Computed values

## tetragonal PdIrNi4 [P4/mmm]
DFT-r2SCAN results
magnetization M: 0.66 μB per atom